We ran PET-OMat-S (machine-learned potential) on PtCuNi (space group F-43m) and found that its unit cell volume (Z = 4) is 177.5 Å³.
When W2MoSi6 (space group C2/m) is calculated with r²SCAN+SOC, the unit cell volume is 241.1 Å³ and the number of formula units Z is 2.
We ran rev-vdW-DF2 on Ti2Te3 (space group P6_3/mmc) and found that its unit cell volume is 248.3 Å³, its number of formula units Z is 2 and its volume per atom is 24.83 Å³.
When Ga3AlAs4 (space group Cm) is calculated with GFN1-xTB (tight binding), the unit cell volume is 374.5 Å³ and the number of atoms in the cell is 16.
We ran r2SCAN meta-GGA on RuPt2Ni2Ga5 (space group P4mm) and found that its unit cell volume (Z = 1) is 134.2 Å³.
When NaSr2LaTe4 (space group Cmmm) is calculated with r2SCAN meta-GGA, the unit cell volume is 1179 Å³ and the number of formula units Z is 4.
When monteponite (CdO) is calculated with optB88-vdW, the unit cell volume is 108.1 Å³ and the number of formula units Z is 4.
When Pu2AsON (space group P3m1) is calculated with r2SCAN meta-GGA, the unit cell volume (Z = 1) is 87.85 Å³ and the volume per atom is 17.57 Å³.
When LaAuGe (space group P63mc) is calculated with DFT (PBEsol), the unit cell volume (Z = 2) is 137.8 Å³.
When Na3Y3(BO3)4 (space group P6_3mc) is calculated with r2SCAN meta-GGA, the unit cell volume is 600.2 Å³ and the number of formula units Z is 2.
When magnesite (MgCO3) (space group R-3c) is calculated with vdW-DF2, the unit cell volume (hexagonal axes) is 296.4 Å³ and the number of atoms in the cell is 30.
We ran r²SCAN+rVV10 on NiAs-type TiAs (space group P63/mmc) and found that its unit cell volume is 69.88 Å³ and its number of formula units Z is 2.
When GdRh (space group Pm-3m) is calculated with vdW-DF-cx, the unit cell volume is 39.72 Å³ and the number of formula units Z is 1.
When YNi2 (space group Fd-3m) is calculated with DFT (PBE), the unit cell volume (Z = 8) is 371.3 Å³ and the volume per atom is 15.47 Å³.
When Li2BaMg2Si2 (space group R-3m) is calculated with r2SCAN meta-GGA, the unit cell volume (hexagonal axes, 21 atoms) is 473.1 Å³.
We ran r2SCAN meta-GGA on Ca2Pt6B (space group Fm-3m) and found that its unit cell volume is 573.5 Å³ and its number of atoms in the cell is 36.